MnPdOSe [Cm] by r²SCAN -> net moment 0.00 μB/formula unit
Ti4K4OBr12 [C2/m] by r2SCAN+U+rVV10 -> net magnetic moment per formula unit 0.00 μB
tin selenide (Sn5Se6) [C2/m] by r2SCAN+rVV10 -> net moment per formula unit 0.00 μB
HgSrSiS4 [Pnn2] by r2SCAN+rVV10 -> magnetic moment 0.00 μB/formula unit